## Pm-3m NbO(100) on P63/mmc V2AlC(0001)
r2SCAN+rVV10 results
work of separation (WoS): 4.46 J m⁻²
shortest distance across the interface: 2.23 Å
Φ(NbO) − Φ(V$_{2}$AlC): -1.83 eV

## As1 In3 Se3 [No. 31], hole-type charge carriers
HSE06+SOC results
largest ratio of power factor to scattering time at 300 K: 7.9 ×10¹⁰ W/(m K² s)
largest ratio of power factor to scattering time at 600 K: 15 ×10¹⁰ W/(m K² s)
largest ratio of power factor to scattering time at 900 K: 21 ×10¹⁰ W/(m K² s)

## thallium tantalum fluoride (Tl$_{2}$TaF$_{7}$) [No. 15]
r²SCAN results
average Bader volume of Tl: 30.2 Å3
average Bader volume of Ta: 8.5 Å3
average Bader volume of F: 14.4 Å3

## Ba3O [Cmme], (021) surface, ending in Ba over Ba and Ba
r2SCAN+rVV10 results
outward displacement of the outermost Ba atoms relative to the slab centre: 0.02 Å